Computed values

Calculations on ordered In0.5Ga0.5As [#8] with r2SCAN yield a volume of the conventional unit cell of 205.0 Å³, a number of atoms in the cell of 8 and a volume per atom of 25.62 Å³.
With r2SCAN, we obtain for Pr2IrAg [#11] a volume of the conventional unit cell of 206.4 Å³, a number of atoms in the cell of 8 and a volume per atom of 25.80 Å³.
Calculations on Sr3LaFe4C4 [#107] with PBEsol yield a volume of the conventional unit cell of 415.9 Å³ and a number of atoms in the cell of 24.
With PBE+U, we obtain for BiMn6CoO12 [#1] a volume of the conventional unit cell (Z = 1) of 215.2 Å³.
With HSE06, we obtain for TaNbCu3Al3 [#99] a volume of the conventional unit cell (8 atoms) of 118.3 Å³ and a volume per atom of 14.78 Å³.
With r2SCAN, we obtain for Ta6SnSb [#200] a volume of the conventional unit cell of 147.4 Å³ and a number of atoms in the cell of 8.
With PBE, we obtain for MgCd2Zn2S5 [R3m] a volume of the conventional unit cell (hexagonal axes) of 692.0 Å³ and a number of atoms in the cell of 30.
Calculations on BaSrMgP2 [Cm] with r2SCAN+D4 yield a volume of the conventional unit cell of 572.6 Å³ and a number of formula units Z of 4.
With SevenNet-l3i5+D3(BJ) (machine-learned potential), we obtain for Ga2SeS [R3m] a volume of the conventional unit cell (hexagonal axes) of 275.1 Å³ and a number of formula units Z of 3.
With r2SCAN, we obtain for Mn2Fe2Ni [#8] a volume of the conventional unit cell of 102.3 Å³ and a number of atoms in the cell of 10.
With r2SCAN, we obtain for Mg2CoO4 [Fd-3m] a volume of the conventional unit cell (56 atoms) of 575.1 Å³.
With r2SCAN, we obtain for MoAgSi2 [P4/nmm] a volume of the conventional unit cell (Z = 12) of 693.6 Å³ and a volume per atom of 14.45 Å³.
With PBE, we obtain for Mg3Hg5O8 [#6] a volume of the conventional unit cell of 251.9 Å³ and a number of formula units Z of 1.
Calculations on ZrMoS5 [Pm] with PBE yield a volume of the conventional unit cell of 170.6 Å³, a number of formula units Z of 1 and a volume per atom of 24.36 Å³.
Calculations on TaTiCSi [#160] with PBE yield a volume of the conventional unit cell (hexagonal axes, 12 atoms) of 163.4 Å³ and a volume per atom of 13.61 Å³.
Calculations on Tl2CuNiCl6 [Cmcm] with r2SCAN+U yield a volume of the conventional unit cell of 924.4 Å³, a number of formula units Z of 4 and a volume per atom of 23.11 Å³.